1. RbSbS2 in No. 2: r2SCAN+rVV10 electrons per atom (filled shells, Rb 4p) 6.0, band centre from the valence band top (filled shells, Rb 4p) -10.15 eV, electrons per atom (filled shells, Sb 5s) 1.8, band centre from the valence band top (filled shells, Sb 5s) -8.16 eV, electrons per atom (filled shells, Sb 5p) 2.5, electrons per atom (filled shells, S 3p) 4.8
2. BaIrIn3 in No. 107: DFT (r2SCAN) electrons per atom (filled shells, In 5p) 2.2, band centre from the Fermi level (filled shells, In 5p) -2.62 eV
3. LiAuI3 in P-1: r2SCAN+rVV10 electrons per atom (filled shells, Au 5d) 9.6, band centre from the valence band top (filled shells, Au 5d) -3.35 eV, electrons per atom (filled shells, I 5p) 5.3, band centre from the valence band top (filled shells, I 5p) -2.05 eV
4. C5H8Cl8N6O4P6 in No. 2: r2SCAN+rVV10 electrons per atom (filled shells, O 2p) 4.6, band centre from the valence band top (filled shells, O 2p) -3.99 eV, electrons per atom (filled shells, N 2p) 4.3, band centre from the valence band top (filled shells, N 2p) -2.63 eV, electrons per atom (filled shells, Cl 3p) 5.2, band centre from the valence band top (filled shells, Cl 3p) -2.64 eV
5. Ba2V2F11 in P32: r2SCAN+U electrons per atom (filled shells, Ba 5p) 5.9, band centre from the valence band top (filled shells, Ba 5p) -10.99 eV, electrons per atom (filled shells, V 3d) 2.8, band centre from the valence band top (filled shells, V 3d) -3.69 eV, electrons per atom (filled shells, F 2p) 5.6, band centre from the valence band top (filled shells, F 2p) -4.54 eV
6. Ga3O3N in No. 6: DFT (r2SCAN) electrons per atom (filled shells, N 2p) 4.4, band centre from the valence band top (filled shells, N 2p) -2.01 eV
7. Ba5AlRh2O11 in No. 62: DFT (r2SCAN) electrons per atom (filled shells, O 2p) 5.1, band centre from the valence band top (filled shells, O 2p) -2.82 eV
8. Sr3Mg7Sn4 in No. 12: DFT (r2SCAN) electrons per atom (filled shells, Sn 5s) 1.7, band centre from the Fermi level (filled shells, Sn 5s) -7.40 eV, electrons per atom (filled shells, Sn 5p) 4.4, band centre from the Fermi level (filled shells, Sn 5p) -2.05 eV
9. HfZr5In4 in P4/mmm: DFT (r2SCAN) electrons per atom (filled shells, In 5p) 2.3, band centre from the Fermi level (filled shells, In 5p) -2.75 eV
10. Sc5Hf5Ge6 in Amm2: DFT (r2SCAN) electrons per atom (filled shells, Sc 3d) 1.9, band centre from the Fermi level (filled shells, Sc 3d) -1.98 eV, electrons per atom (filled shells, Hf 5d) 3.0, band centre from the Fermi level (filled shells, Hf 5d) -2.07 eV, electrons per atom (filled shells, Ge 4s) 1.3, band centre from the Fermi level (filled shells, Ge 4s) -9.12 eV
11. BiCuS2 in R-3m: r2SCAN+rVV10 electrons per atom (filled shells, Bi 6s) 2.0, band centre from the valence band top (filled shells, Bi 6s) -10.12 eV, electrons per atom (filled shells, Bi 6p) 2.1, electrons per atom (filled shells, Cu 3d) 9.7, band centre from the valence band top (filled shells, Cu 3d) -1.43 eV, electrons per atom (filled shells, S 3p) 4.8
12. Rb3GdSi2O7 in P63/mmc: DFT (r2SCAN) electrons per atom (filled shells, Si 3p) 0.9, band centre from the valence band top (filled shells, Si 3p) -3.74 eV, electrons per atom (filled shells, O 2p) 5.2, band centre from the valence band top (filled shells, O 2p) -2.01 eV